Calculated properties

According to r2SCAN+rVV10, averaged at 300 K, cubic Rb₂PbSnBr₆ (Fm-3m) has an average effective mass of holes of 0.11 m_0.
According to r2SCAN, averaged at 300 K, beta-ZrI₂ has an average effective mass of holes of 0.85 m_0.